According to r2SCAN+rVV10, ZnSnAs2 (P-4m2) has a S_vib(50 K) of 21.2 J/(mol K), a S_vib(100 K) of 54.8 J/(mol K), a S_vib(200 K) of 108.8 J/(mol K), a S_vib(298 K) of 145.2 J/(mol K), a S_vib(600 K) of 212.8 J/(mol K) and a S_vib(1000 K) of 263.2 J/(mol K). When ZnSnAs2 (I-42d) is measured, the standard entropy is 163.7 J/(mol K).

According to PBEsol+DMFT, Mo3N (R-3c) (on the lattice of Ti3N) has a Sommerfeld coefficient γ of 8.428 mJ/(mol K²).

At the DFT (r2SCAN) level, AgF (Cmcm) shows an energy above hull (E_hull) of 11 meV atom⁻¹, a cohesive energy of 3.02 eV per atom, a D(E_F) of 0.07 per eV per atom, a band-structure Sommerfeld coefficient γ_band of 0.32 mJ/(mol K²) and a density ρ of 7.50 g/cm^3. As measured, AgF (Fm-3m) has a cohesive energy of 571 kJ/mol, or 2.96 eV per atom (heats of formation) and a density of 7.076 g/cm³ (293 K).

At the DFT (r2SCAN) level, Y3Ir2Al3 (Pnma) shows an energy above hull (E_hull) of 66 meV atom⁻¹, a cohesive energy of 5.52 eV per atom, a D(E_F) of 0.76 per eV per atom, a band-structure Sommerfeld coefficient γ_band of 14.32 mJ/(mol K²), a density ρ of 7.21 g/cm^3 and an energy of formation including the spin-orbit interaction of -0.846 eV per atom.

At the DFT (r2SCAN) level, CaRu2B2 (#139) shows an energy above hull (E_hull) of 0.0 meV atom⁻¹, a cohesive energy of 5.83 eV per atom, a D(E_F) of 0.36 per eV per atom, a band-structure Sommerfeld coefficient γ_band of 4.25 mJ/(mol K²) and a density ρ of 5.65 g/cm^3.

At the a learned potential, harmonic, on a structure that the potential relaxed and DFT didn't level, BaPr3Cu4 (#166) (element: Ba) shows an upper-to-lower edge frequency ratio of the lowest phonon band gap (machine-learning potential, 1 if no gap) of 1, a MLIP zero-point energy E_ZPE of 20.1 meV atom⁻¹, a vibrational contribution to the entropy at T = 298 K (ML potential) of 360.0 J/(mol K), an average vibrational frequency of Ba from a machine-learning potential of 55 1/cm and an rms displacement of Ba along one axis at 298 K from a machine-learned potential of 0.158 angstrom.

According to DFT (r2SCAN), MgRh3O6 (P2/m) has an energy above hull (E_hull) of 73 meV atom⁻¹, a cohesive energy of 4.77 eV per atom, a D(E_F) of 0.38 per eV per atom, a band-structure Sommerfeld coefficient γ_band of 8.9 mJ/(mol K²) and a density ρ of 6.54 g/cm^3.

According to DFT (r2SCAN), melt-quenched amorphous Ti0.65Al0.17P0.18 (remark: a learned potential made the glass) has a total DOS at the Fermi level of 0.83 per eV per atom and a bare electronic specific heat coefficient of 2.4 ×10⁻⁴ k_B/K per atom.

According to PBEsol+DMFT, the (100) face of Pt2Ni5 (#12) (11.9 Å thin film) has a Sommerfeld coefficient γ of 99.82 mJ/(mol K²).

According to DFT (r2SCAN), SrCuOSe (P63mc) has an energy above hull (E_hull) of 104 meV atom⁻¹, a cohesive energy of 4.32 eV per atom, a D(E_F) of 0.66 per eV per atom, a band-structure Sommerfeld coefficient γ_band of 6.20 mJ/(mol K²) and a density ρ of 5.17 g/cm^3.

According to r2SCAN, harmonic, at constant volume, Na2Ca(PO4)F (#14) has an isochoric heat capacity at 298 K from r2SCAN harmonic lattice dynamics of 167.4 J/(mol K).

According to PBEsol+DMFT, Sr2TiNbO6 (#87) has a Sommerfeld coefficient γ of 8.03 mJ/(mol K²).

According to DFT (r2SCAN), Ni12CuSn3 (P4/mmm) has an energy above hull (E_hull) of 36 meV atom⁻¹, a cohesive energy of 4.41 eV per atom, a D(E_F) of 0.79 per eV per atom, a band-structure Sommerfeld coefficient γ_band of 29.8 mJ/(mol K²), a density ρ of 9.63 g/cm^3 and an energy of formation including the spin-orbit interaction of -0.064 eV per atom.

At the DFT (r2SCAN) level, MgFe6Ge6 (#191) shows a heat capacity at 50 K and constant volume of 65 J/(mol K), a heat capacity at 100 K and constant volume of 183 J/(mol K), a heat capacity at 200 K and constant volume of 276 J/(mol K), a heat capacity at 298 K and constant volume of 300 J/(mol K), a heat capacity at 600 K and constant volume of 318 J/(mol K) and a heat capacity at 1000 K and constant volume of 322 J/(mol K).

At the DFT (r2SCAN) level, CaLaPt (#38) shows an energy above hull (E_hull) of 71 meV atom⁻¹, a cohesive energy of 4.71 eV per atom, a D(E_F) of 0.76 per eV per atom, a band-structure Sommerfeld coefficient γ_band of 5.40 mJ/(mol K²), a density ρ of 6.59 g/cm^3 and an energy of formation including the spin-orbit interaction of -0.786 eV per atom.

According to PET-OMAD-S (machine-learned potential), BaBe2N2 (#140) has a lowest optical-branch frequency at the BZ center (negative for an imaginary mode) of 94.14 1/cm, an isotropically averaged linear thermal expansion coefficient (TEC) at 300 K of -0.323 10⁻⁶/K, a linear thermal expansivity normal to the c-axis at 300 K of 11.59 10⁻⁶/K, a linear thermal expansion coefficient parallel to the c axis at 300 K of -24.15 10⁻⁶/K, a Gruneisen gamma at 300 K of -0.043 and an isobaric heat capacity at 300 K of 81.70 J/(mol K).

At the DFT (r2SCAN) level, Ca4Cu5Ge3 (Cm) shows an energy above hull (E_hull) of 46 meV atom⁻¹, a cohesive energy of 3.68 eV per atom, a D(E_F) of 0.25 per eV per atom, a band-structure Sommerfeld coefficient γ_band of 7.1 mJ/(mol K²) and a density ρ of 5.11 g/cm^3.

At the r2SCAN+rVV10 level, KCePdSe3 (P21/m) shows an energy above hull (E_hull) of 100 meV atom⁻¹, a cohesive energy of 4.35 eV per atom, a D(E_F) of 0.26 per eV per atom, a band-structure Sommerfeld coefficient γ_band of 3.72 mJ/(mol K²) and a density ρ of 5.18 g/cm^3.

At the DFT (r2SCAN) level, Ca2Pt4AgGa3 (#115) shows an energy above hull (E_hull) of 53 meV atom⁻¹, a cohesive energy of 4.66 eV per atom, a D(E_F) of 0.35 per eV per atom, a band-structure Sommerfeld coefficient γ_band of 8.2 mJ/(mol K²), a density ρ of 10.36 g/cm^3 and an energy of formation including the spin-orbit interaction of -0.799 eV per atom.

According to DFT (r2SCAN), Ca3Mg2Ni7 (#166) has an energy above hull (E_hull) of 68 meV atom⁻¹, a cohesive energy of 3.59 eV per atom, a D(E_F) of 0.72 per eV per atom, a band-structure Sommerfeld coefficient γ_band of 20.4 mJ/(mol K²) and a density ρ of 5.12 g/cm^3.

According to DFT (r2SCAN), BiCu2O2(AsO4) (#62) has a S_vib(50 K) of 20 J/(mol K), a S_vib(100 K) of 63 J/(mol K), a S_vib(200 K) of 148 J/(mol K), a S_vib(298 K) of 218 J/(mol K), a S_vib(600 K) of 367 J/(mol K) and a S_vib(1000 K) of 489 J/(mol K).

According to PET-OMAD-S (machine-learned potential), delafossite CuAlO2 (#166) has an isotropically averaged linear thermal expansion coefficient (TEC) at 300 K of 6.533 10⁻⁶/K, a Gruneisen gamma at 300 K of 1.126, an isobaric heat capacity at 300 K of 71.92 J/(mol K) and an entropy S at T = 298.15 K of 67.88 J/(mol K). Experimentally, it has a linear thermal expansion coefficient of 4.1 10⁻⁶/K (delafossite, along c) and a standard entropy of 67 J/(mol K) (298 K).

At the DFT (r2SCAN) level, melt-quenched amorphous Fe0.53Cr0.18Zr0.09P0.2 (remark: a learned potential made the glass) shows a S_vib at T = 300 K of 3.50 k_B per atom and an E_ZPE of 38.4 meV atom⁻¹.

At the DFT (r2SCAN) level, La2PdPtZn (P21/m) shows an energy above hull (E_hull) of 71 meV atom⁻¹, a cohesive energy of 4.69 eV per atom, a D(E_F) of 0.61 per eV per atom, a band-structure Sommerfeld coefficient γ_band of 7.20 mJ/(mol K²), a density ρ of 9.01 g/cm^3 and an energy of formation including the spin-orbit interaction of -0.860 eV per atom.